First-principles data

r²SCAN gives intermetallic SrSn4 [Cmcm] an electronic density of states at the Fermi level N(EF) of 0.46 per eV per atom.